With HSE06, we obtain for trigonal PtFeBiO₆ (space group P3̄1c) a calculated E_g of 0.4 eV.

Calculations on S vacancy in Ag2InGaS4 (space group I-4) (in the growth that favours it most) with r²SCAN with HSE06 band edges yield an energy of formation for net charge +2 with the electron chemical potential at the VBM of 0.44 eV, an energy of formation for net charge 0 with the electron chemical potential at the VBM of 1.78 eV, an energy of formation for net charge -1 with the electron chemical potential at the VBM of 3.35 eV and an energy of formation for net charge -2 with the electron chemical potential at the VBM of 5.45 eV.

With r2SCAN, we obtain for hexagonal AlCuZr (space group P6̄2m) a d_NN(Cu–Al) of 2.53 Å and a d_NN(Zr–Cu) of 2.74 Å.

With r2SCAN, we obtain for monoclinic Sn₂PtLa₈ (space group C2/m) a reflectivity for light of wavelength 450 nm of 53 %, a reflectivity for light of wavelength 550 nm of 56 %, a reflectivity for light of wavelength 633 nm of 58 % and a reflectivity for light of wavelength 650 nm of 58 %.

With r²SCAN with HSE06 band edges, we obtain for Se on As's site in Ca4AsPO (space group I4mm) a (1+/0) thermodynamic transition level above the valence band edge of 2.02 eV and a donor ionization energy (1+/0) of 0.01 eV.

Calculations on GdSeBr (space group Pmmn) with r²SCAN+rVV10 yield an energy above the convex hull of 19 meV atom⁻¹, an E_coh of 4.95 eV atom⁻¹ and a density of 5.58 g/cm^3.

With r2SCAN, we obtain for trigonal YGeI (space group P3̄m1) an atomic volume of 31 Å3/atom.

Calculations on HfPtSn2S8 (space group C2/m) with PBEsol (remark: doubtful) yield a m_e* of 0.39 mₑ.

Calculations on hexagonal Ga₃Rh₂RuMg₃ (space group P6̄2m) with r2SCAN yield a shear elastic modulus of 48.0 GPa, a Young's modulus E of 127 GPa, a lateral contraction ratio ν of 0.32, a density of 7.02 g/cm^3, a modulus of hydrostatic compression of 118 GPa and a universal elastic anisotropy (A_U) of 0.09.

With r2SCAN, we obtain for TbAs (space group Fm-3m) a Tb 5d electron count per atom (filled states) of 2.0, an As 4s electron count per atom (filled states) of 1.5, a band center ε_4s − E_F of occupied As states of -10.31 eV, an As 4p electron count per atom (filled states) of 3.9 and a band center ε_4p − E_F of occupied As states of -2.23 eV.

With HSE06, we obtain for monoclinic PuAgKBr₅ (space group C2/c) a calculated E_g of 3.2 eV.

Calculations on LaYSc2Se4 (space group P2/m) with r2SCAN yield an average partial charge on lanthanum by Bader partitioning of 1.46 e, an average partial charge on yttrium by Bader partitioning of 1.68 e, an average partial charge on scandium by Bader partitioning of 1.59 e and an average partial charge on selenium by Bader partitioning of -1.58 e.

With LDA, we obtain for SrAs2Se3S (space group P1) (P1 order with 36% unlike pairs) (remark: doubtful: it includes the strain energy of another functional's geometry) an energy per atom referenced to the P1-ordered phase with 54% unlike pairs of 17.42 meV atom⁻¹.

With LDA, we obtain for MgCd4Te5 (space group I-4m2) an E_form of -0.5 eV atom⁻¹.

Calculations on monoclinic Ba₆AsN₂Br₃ (space group C2/m) with r²SCAN+rVV10 yield an average partial charge on barium by Bader partitioning of 1.34 e, an average partial charge on arsenic by Bader partitioning of -1.81 e, an average partial charge on nitrogen by Bader partitioning of -1.87 e and an average partial charge on bromine by Bader partitioning of -0.83 e.

Calculations on F on O's site next to Si on Hf's site in HfZrO4 (space group Pc) (an ordered alloy) with r2SCAN (remark: some electrons of F_O–Si_Hf(-3) may be the host's own; some electrons of F_O–Si_Hf(-5) may be the host's own; F_O–Si_Hf(-5) may not be converged) yield a (3−/5−) thermodynamic transition level above the valence band edge of 4.70 eV.

Calculations on Cr23C6-type Fe23B6 (space group Fm-3m) with r2SCAN yield a magnetisation μ_0M of 2.21 T and a Fermi-level spin polarization of -37 %. Experimentally, it has a saturation magnetisation of 1.7 T (298 K).

With HSE06, we obtain for the (010) surface plane of orthorhombic cadmium germanium nitride (CdGeN₂) (space group Pna2₁) (6.9 Å thick film) a calculated E_g of 2.2 eV.

With r2SCAN, we obtain for monoclinic ordered Mg₀.₂₅Cd₀.₇₅Te₀.₂₅S₀.₅Se₀.₂₅ (space group Pm) a hole effective mass (harmonic mean over directions) of 0.466 mₑ, a Γ-point frequency of the computational cell's topmost phonon branch of 355.8 cm^-1 and a ΔE_mix vs. Pm MgCd₃S₃Se and Pm MgCd₃Te₃Se of 21.46 meV atom⁻¹.

With r²SCAN+rVV10, we obtain for monolayer hafnium disulfide/niobium nitride (100) an unrelaxed W_sep of 1.628 J/m^2, a vertical distance between the monolayer and the surface of 2.589 Å, a work function Φ of the contact of 3.138 eV and a vacuum-level shift ΔE_vac upon sheet adsorption of 1.853 eV.

Calculations on WMoRh2 (space group P4/mmm) with PBEsol (remark: without LO-TO splitting) yield a highest-frequency Γ mode without LO–TO splitting of 223 cm^-1.

Calculations on the (01-18) surface of SiAsSe3 (space group R-3) (ending in Se over Se, As (out of SiAs), Si (out of SiAs), Se, Se and Se) with r²SCAN+rVV10 yield an offset of the empty surface band minimum below the bulk CBM of 0.11 eV and a mean tensile surface stress (τ_11 + τ_22)/2 of 0.1 N/m.

With r²SCAN+rVV10, we obtain for monoclinic La₅CaS₆ (space group C2/m) an unscreened Drude plasma frequency ħω_p of 4.02 eV, a smallest principal Drude plasma energy ħω_p of 3.84 eV, a position of the lowest plasmon resonance of 2.17 eV, a width Δ(ħω) of the transparency band above the plasmon of 0.00 eV, a plasmonic FOM (−Re ε/Im ε) at 633 nm of 1.1 and a solar absorptance α_s (opaque) of 41 %.

Calculations on tetragonal ZnIr₄Y₅ (space group P4/mmm) with r2SCAN yield an E_form of -0.8 eV atom⁻¹.

With vdW-DF-cx, we obtain for Ta4WN5 (space group P-6m2) (remark: doubtful: it includes the strain energy of another functional's geometry) an E_form of -1.4 eV atom⁻¹.

Calculations on a-In₂O₃–HfO₂ (60 mol% In₂O₃, 40 mol% HfO₂) with r²SCAN+rVV10 (remark: a learned potential made the glass) yield an amorphous limit of thermal conductivity (Cahill–Pohl) at 300 K of 0.84 W m-1 K-1, a Cahill-Pohl minimum thermal conductivity at high temperature of 0.93 W m-1 K-1, a longitudinal sound velocity v_l of 4.66 km/s and a S-wave velocity of 2.30 km/s.

With r2SCAN, we obtain for Ti2MoS4 (space group C2/m) a product of resistivity and electron mean free path along the least favourable axis of 195 ×10⁻¹⁶ Ω m².

With r²SCAN+rVV10, we obtain for a gold(111) (Fm3̄m)/scandium tantalate (010) (P2/c) junction a shortest interatomic distance across the interface of 2.50 Å and a dipole potential step across the interface of 0.589 eV.

Calculations on orthorhombic AgH₂F₄ (space group Fddd) with r²SCAN+rVV10 yield a d_NN(H–F) of 1.14 Å and a d_NN(Ag–F) of 2.11 Å.

Calculations on Sn-doped NiGe(101)/Ge(111) interface (Sn on Ge site) (1.79×10¹⁴ atoms/cm²) with r2SCAN (remark: an idealized interface; this method failed its lab check) yield an energy on the substitutional site in the interior of Ge relative to the main interface site of 0.53 eV, an energy change on moving the solute from the main interface site to a substitutional site in the 6th Ge atomic layer of 0.51 eV, an energy at the substitutional site in the third Ge atomic layer relative to the main interface site of 0.43 eV, a relative energy when substituting for Ge in the first Ge atomic layer (main interface site = 0) of 0.38 eV, an energy change on moving the impurity from the main interface site to the Ge site in the first atomic layer of NiGe of 0.00 eV and an energy on the Ge site in the third NiGe atomic layer relative to the main interface site of 0.20 eV.

Calculations on CH5NTeZn (space group Pbca) with r²SCAN+rVV10 yield a monolayer thickness between outermost atomic centers of 9.02 Å, a basal spacing of the crystal of 8.79 Å and a distance of closest approach between atoms of different layers of 2.27 Å.

Calculations on rhombohedral IrCe₇Br₁₂ (space group R3̄) with r²SCAN+U yield a d_NN(Ce–Ir) of 2.82 Å and a d_NN(Ce–Br) of 3.01 Å.